Calculated properties

- monoclinic Ga₄SnO₈ in No. 12, hole-type charge carriers: r2SCAN + SOC Seebeck coefficient at 300 K (doping 1e+18 per cm³) 723 μV/K, Seebeck coefficient at 300 K (doping 1e+19 per cm³) 525 μV/K, Seebeck coefficient at 300 K (doping 1e+20 per cm³) 327 μV/K, Seebeck coefficient at 300 K (doping 1e+21 per cm³) 134 μV/K
- monoclinic LaMnInSe₃ in No. 11: r2SCAN+rVV10 shifted to the HSE06 gap refractive index at 589 nm (along b) 3.11, refractive index at 589 nm (at 26° from c) 3.15, refractive index at 589 nm (at 17° from a) 3.25
- tetragonal K₂TeBr₄ in No. 139: r2SCAN+rVV10 energy above hull 45 meV/atom, cohesive energy 2.73 eV/atom, density 3.62 g/cm³, formation energy with spin-orbit coupling -1.261 eV/atom
- trigonal AcFeN₂ in No. 152: DFT (r2SCAN) electron mass (in the ab plane) 2.0 m_e, electron mass (along c) 5.2 m_e
- orthorhombic Ba₃Zn₈Al₃ in No. 71: DFT (r2SCAN) absorption of a small sphere in water (400 to 700 nm) 15 μm²/μm³, absorption of a small sphere in water (700 to 1350 nm) 4.8 μm²/μm³
- Sr9Ni7O21 in R-3c: r2SCAN+U electron density of states mass 13 m_e, effective density of conduction states at 300 K 1.1e+21 per cm³, distance to the next conduction band of its spin 0.00 eV, hole mass 47 m_e, hole density of states mass 27 m_e, effective density of valence states at 300 K 3.6e+21 per cm³
- germanium-arsenic-selenium glass (35 at.% Ge, 28 at.% As and 37 at.% Se): r2SCAN+rVV10 (remark: a learned potential made the glass; its conductivities tend to be high) Cahill-Pohl minimum thermal conductivity at 300 K 0.36 W/(m K), Cahill-Pohl minimum thermal conductivity at high temperature 0.37 W/(m K), longitudinal speed of sound 2.80 km/s, transverse speed of sound 1.55 km/s
- cubic WRu₃ in No. 221: DFT (r2SCAN) interband ε2 (3 eV) 29, interband ε2 (5 eV) 12
- orthorhombic YbUTe₄ in No. 44: r2SCAN+rVV10 resistivity times mean free path along worst axis 313 ×10⁻¹⁶ Ω m²
- trigonal Sn₃Cl₄Br₂ in No. 164: HSE06+BSE refractive index at 589 nm with excitons 2.519
- tetragonal La₂PdAu₃Ge₄ in No. 115: DFT (r2SCAN) states at Fermi level with spin-orbit coupling 0.44 per eV per atom
- Ce2Rh6Be in Fm-3m: DFT (r2SCAN) elongation of the equilibrium shape 1, flatness of the equilibrium shape 1, mean surface energy of the equilibrium shape 1.846 J/m², formation energy of a 5 nm particle -0.483 eV per atom, sphericity of the equilibrium shape 0.97